## PtPdZn2 (space group Pmmm)
SevenNet-0 (machine-learned potential) results
volume of the conventional unit cell (Z = 1): 58.49 Å³